formula, symmetry, method, remark, result
B2 Co1 Fe1, Pmn21, DFT (PBEsol), -, unit cell volume 61.57 Å³; number of formula units Z 2; volume per atom 7.696 Å³
Fe1 I1 Na2 O6, P21/c, r2SCAN+U, -, volume of the unit cell (Z = 2) 218.4 Å³
ordered In0.5Ga0.25Al0.25N, Pm, DFT-LDA, -, volume of the unit cell 103.5 Å³; number of atoms in the cell 8; volume per atom 12.93 Å³
As1 Ga1 In4 Sb4, R3m, DFT (PBEsol), -, unit cell volume (hexagonal axes) 968.4 Å³; number of formula units Z 3
Mg1 O6 Sc2 Sn1, R3, MACE-MPA-0 (machine-learned potential), -, volume of the unit cell (hexagonal axes) 356.3 Å³; number of formula units Z 3; volume per atom 11.88 Å³
CoNiSi4, R-3m, MACE-MPA-0 (machine-learned potential), -, conventional cell volume (hexagonal axes) 474.7 Å³; number of formula units Z 6
Hf2 Si10 W3, C2/m, DFT (PBE), -, unit-cell volume (Z = 2) 437.6 Å³; volume per atom 14.59 Å³
Cr3MnGa2, P4mm, rSCAN, -, unit-cell volume (Z = 1) 71.81 Å³
Ir1 Ru1 Se4, Pnma, r2SCAN+rVV10, -, cell volume V (Z = 8) 909.1 Å³
Mg2CoV2O8, Cmce, r2SCAN+U, -, volume of the unit cell 572.5 Å³; number of atoms in the cell 52
CoAgAl, F-43m, r2SCAN meta-GGA, not the ground state, unit cell volume 208.3 Å³; number of atoms in the cell 12; volume per atom 17.36 Å³
CsH2SbO4, P21, DFT (PBE), -, unit cell volume (Z = 2) 297.1 Å³
Nb2 Ta1 W4, Fmm2, PET-OMat-S (machine-learned potential), -, volume of the conventional unit cell 475.4 Å³; number of atoms in the cell 28
Cd2 Te3 Zn1, Cc, r2SCAN+rVV10, -, cell volume V (Z = 4) 774.5 Å³
CuFeS2, C2, PET-OMat-S (machine-learned potential), -, unit cell volume 141.9 Å³; number of atoms in the cell 8
perovskite RbCoF3, -, r2SCAN0, -, cell volume V 68.90 Å³; number of atoms in the cell 5; volume per atom 13.78 Å³
Bi2CuIrO6, P21/c, r2SCAN meta-GGA, -, volume of the unit cell 251.8 Å³; number of atoms in the cell 20
Ag1 Ca1 K1 S1 Se1, P-1, DFT (PBEsol), -, unit cell volume 293.2 Å³; number of atoms in the cell 10
Ba3 Se4 Zn1, R-3c, DFT (PBEsol), -, "unit-cell volume (hexagonal axes, 48 atoms) 1514 Å³"
F6 Sr1 Ti1, P42/mcm, r2SCAN meta-GGA, -, conventional cell volume 224.2 Å³; number of formula units Z 2; volume per atom 14.01 Å³
Ce4S3Cl, Cmmm, r2SCAN meta-GGA, -, unit-cell volume 390.7 Å³; number of atoms in the cell 16
Nd3 Ni2 O14 Ta3, C2, r2SCAN+U, -, cell volume (Z = 2) 563.6 Å³
Au8 Pd1 Zn6, R-3, r2SCAN meta-GGA, -, conventional cell volume (hexagonal axes) 769.8 Å³; number of atoms in the cell 45
S5 Si2 Zn1, C222, r2SCAN meta-GGA, -, volume of the unit cell 674.9 Å³; number of atoms in the cell 32